Calculations on CdTh<sub>5</sub>S<sub>4</sub> in R-3m, No. 166 with r²SCAN yield an E<sub>f</sub> of -1.6 eV per atom. With r²SCAN, we obtain for LaRuIn<sub>2</sub> in Cmcm, No. 63 a 5s-projected electron count per In site in the occupied bands of 1.0, an indium 5s band centre (filled states only, Fermi level at zero) of -6.01 eV, a 5p-projected electron count per In site in the occupied bands of 2.0 and an indium 5p band centre (filled states only, Fermi level at zero) of -2.68 eV. With r²SCAN, we obtain for Cu<sub>4</sub>AuSi in Imma, No. 74 a principal component of the electric field gradient at the silicon site of -3.61 ×10²¹ V/m² and a (V<sub>xx</sub> − V<sub>yy</sub>)/V<sub>zz</sub> at the Si site of 0.25. With r2SCAN+rVV10 with HSE06 band edges, we obtain for Fd-3m gadolinium titanate (100) with a Fm-3m hafnium nitride (100) overlayer (remark: this method failed a lab check: a barrier's change between two metals on one substrate; 4f levels left out) a Schottky barrier Φ<sub>n</sub> of 0.419 eV and a Schottky barrier Φ<sub>p</sub> of 4.07 eV. Calculations on zinc-blende InAs in F-43m, No. 216 with HSE06+D3 yield a calculated E<sub>gap</sub> of 0.6 eV. Experiment gives it a band gap of 0.36 eV (zinc blende). With r²SCAN, we obtain for a dilute B solute on Ge's site in WGe2 in Pnma an enthalpy of solution at saturation of 1.54 eV and a solute-induced volume change of -9.6 Å³ per solute atom. With r²SCAN, we obtain for Fe<sub>4</sub>Ni<sub>5</sub> in Immm, No. 71 a Fe-3d N(E<sub>F</sub>) per eV per Fe atom of 0.48 and a Ni-3d N(E<sub>F</sub>) per eV per Ni atom of 0.66. Calculations on ordered Zr<sub>0.75</sub>Ti<sub>0.25</sub>Sb in R3, No. 146 with r²SCAN yield a wavelength of the reflectance dip of 430 nm and a reflectance at the dip minimum of 44 %. With r²SCAN, we obtain for Y<sub>2</sub>CuAgGa<sub>2</sub> in P3m1, No. 156 a (ρλ)_max (worst transport axis) of 26.1 ×10⁻¹⁶ Ω m². With r2SCAN+U, we obtain for TlPuO<sub>2</sub>(CO<sub>3</sub>) in P6<sub>3</sub>/mmc, No. 194 an energy above hull (E<sub>hull</sub>) of 0.0 meV per atom and a ρ<sub>calc</sub> of 7.47 g/cm³. With r²SCAN, we obtain for Sr<sub>2</sub>ZnPN in P2<sub>1</sub>/m, No. 11 an average on-site force constant of Sr of 92 N/m, an average on-site force constant of Zn of 145 N/m, an average on-site force constant of P of 101 N/m and an average on-site force constant of N of 141 N/m. With r2SCAN+rVV10 with HSE06 band edges, we obtain for F-43m aluminum antimonide (111)B with a Pm-3m YbHg(111) overlayer, fit 2 (remark: this method failed a lab check: a barrier's change between two metals on one substrate) a Schottky barrier Φ<sub>n</sub> of 0.781 eV and a Schottky barrier Φ<sub>p</sub> of 0.773 eV.